Q: What does r²SCAN give for Ag2CdZn (Fm-3m)?
A: The magnetic moment per atom is 0.0 μ_B/atom.

Q: What does r2SCAN+rVV10 give for Cs2ZrO3 (Cmcm)?
A: The magnetic moment per atom is 0.0 μ_B/atom.